When rhombohedral ILa$_4$Rh$_2$ (space group No. 166) is calculated with r2SCAN+rVV10, the unscreened intraband plasma energy is 2.53 eV, the smallest eigenvalue of the unscreened plasma frequency tensor is 1.82 eV, the lowest bulk plasmon energy is 10.00 eV, the opaque-surface solar absorptance α$_{sol}$ is 51 %, the T$_{lum}$ (film thickness 10 nm) is 39 % and the width of the hyperbolic region is 0.00 eV.

When orthorhombic Co$_2$Cs$_2$PdSe$_4$ (space group No. 69) is calculated with r2SCAN+rVV10, the effective hole mass parallel to b is 2.4 m0, the a-axis hole effective mass is 6.5 m0 and the m*$_h$,∥c is 28 m0.

When mobile holes (h⁺) in tetragonal thallium tetrafluoroaluminate (space group No. 140) is calculated with r2SCAN with spin–orbit coupling, the peak τ-scaled power factor σS²/τ at room temperature is 20 ×10¹⁰ W/(m K² s), the peak τ-scaled power factor σS²/τ at 600 K is 39 ×10¹⁰ W/(m K² s) and the peak τ-scaled power factor σS²/τ at 900 K is 50 ×10¹⁰ W/(m K² s).

When Be2TeS (space group I-42d) is calculated with r2SCAN meta-GGA, the Kurtz–Perry effective second-harmonic generation coefficient d$_{KP}$ is 2.90 pm/V, the largest second-harmonic generation d coefficient for all-parallel polarisations is 3.97 pm/V and the Miller's rule coefficient Δ is 0.021 pm/V.

We ran r2SCAN+U on CoP4O12 (space group P-1) and found that its Curie transition temperature is 41 K, its mean-field critical temperature is 64 K, its paramagnetic Curie temperature θ$_p$ is -81 K and its magnon band width is 13 meV.

When rhombohedral O$_3$PdSr (space group No. 167) is calculated with r2SCAN shifted to the HSE06 gap, the computed absorption edge offset above E$_g$ is 0.12 eV, the direct absorption edge (α = 10 μm⁻¹) is 1.52 eV, the α$_{dir}$(589 nm) is 73 per μm and the limiting efficiency of a 0.5-micrometre-thick solar cell based on the direct absorption spectrum is 29.7 %.

We ran r2SCAN meta-GGA on the (10-10) surface of Ca3Ir(CN)3 (space group P63/m) (ending in N over Ca, from the bulk band edges) and found that its surface electron affinity χ is 2.40 eV.

We ran MACE-MPA-0 (machine-learned potential) on InGa4P2As3 (space group I-4m2) and found that its lowest zone-center optical phonon frequency (negative if imaginary) is 58.77 1/cm.

We ran HSE06 hybrid DFT on the strontium 3d5/2 core state in tetragonal ordered Ba$_{0.875}$Sr$_{0.125}$TiO$_3$ (space group No. 107) and found that its binding energy relative to the valence band maximum is 129.90 eV.

When ZnGeP (space group C2/m) is calculated with r2SCAN meta-GGA, the electric field gradient V$_{zz}$ at Zn is 7.85 ×10²¹ V/m², the η of the EFG at Zn is 0.43, the Zn NQCC (absolute value) is 23.2 MHz, the highest Zn NQR frequency is 6.72 MHz, the electric field gradient V$_{zz}$ at Ge is 5.50 ×10²¹ V/m² and the η of the EFG at Ge is 0.93.

We ran HSE06 hybrid DFT on BaSr3O3 (space group Imm2) and found that its computed E$_g$ (direct) is 0.653 eV.

We ran r2SCAN meta-GGA on tetragonal AuInScZr (space group No. 99) and found that its density of states at the Fermi energy is 0.77 per eV per atom.